Simulation summary

Q: What does r2SCAN+U give for yttrium tungsten oxide (YW2O6) (space group C2/m)?
A: The highest magnetic moment on any atom is 0.63 μ_B, the saturation magnetization is 0.00 T and the magnitude of the spin polarization at the Fermi level is 0.00 %.

Task: estimate the r2SCAN result for gadolinium uranium oxide (Gd2UO6) (space group Immm).
Answer: highest magnetic moment on any atom 6.87 μ_B, saturation magnetization 0.00 T and energy change from FM to the most stable non-FM ordering -2 meV per magnetic atom

Task: estimate the r2SCAN result for TiAl5 intermetallic (space group P6322).
Answer: highest magnetic moment on any atom 0.86 μ_B, saturation magnetization 0.17 T, magnitude of the spin polarization at the Fermi level 44 % and energy change from FM to the most stable non-FM ordering 19 meV per magnetic atom

Task: estimate the r2SCAN result for NpZrN2 (space group R-3m).
Answer: highest magnetic moment on any atom 2.98 μ_B, saturation magnetization 0.00 T, magnitude of the spin polarization at the Fermi level 0.00 % and energy change from FM to the most stable non-FM ordering -24 meV per magnetic atom

Q: What does HSE06 give for Y3MoO6 (space group Ia-3)?
A: The highest magnetic moment on any atom is 1.79 μ_B, the saturation magnetization is 0.00 T and the energy change from FM to the most stable non-FM ordering is -4 meV per magnetic atom.

Task: estimate the r2SCAN+U result for Li2VO2F (space group P63/mmc).
Answer: highest magnetic moment on any atom 0.94 μ_B, saturation magnetization 0.00 T and energy change from FM to the most stable non-FM ordering -55 meV per magnetic atom

Q: What does r2SCAN+rVV10 give for CrSi2O2N3 (space group Imm2)?
A: The highest magnetic moment on any atom is 0.92 μ_B, the saturation magnetization is 0.00 T and the energy change from FM to the most stable non-FM ordering is -42.8 meV per magnetic atom.

Task: estimate the r2SCAN result for strontium scandium oxide (SrSc2O2) (space group Cmmm) (remark: the magnetic order is undecided).
Answer: highest magnetic moment on any atom 0.11 μ_B, saturation magnetization 0.03 T and magnitude of the spin polarization at the Fermi level 10 %

Task: estimate the r2SCAN result for Y3Mg (space group R-3m) (remark: the magnetic order is undecided).
Answer: highest magnetic moment on any atom 0.63 μ_B, saturation magnetization 0.18 T, magnitude of the spin polarization at the Fermi level 18 % and energy change from FM to the most stable non-FM ordering 3.5 meV per magnetic atom

Task: estimate the r2SCAN result for iron gallium germanide (Fe5Ga3Ge2) (space group Cmcm).
Answer: highest magnetic moment on any atom 2.51 μ_B, saturation magnetization 0.00 T, magnitude of the spin polarization at the Fermi level 0.00 % and energy change from FM to the most stable non-FM ordering -13 meV per magnetic atom

Task: estimate the r2SCAN+rVV10 result for niobium nickel selenide (NbNi3Se5) (space group C2/m).
Answer: highest magnetic moment on any atom 1.03 μ_B, saturation magnetization 0.02 T and magnitude of the spin polarization at the Fermi level 29 %

Q: What does r2SCAN give for nickel palladium hydride (Ni2Pd6H) (space group Fm-3m)?
A: The highest magnetic moment on any atom is 1.23 μ_B, the saturation magnetization is 0.39 T, the magnitude of the spin polarization at the Fermi level is 58 % and the energy change from FM to the most stable non-FM ordering is 32 meV per magnetic atom.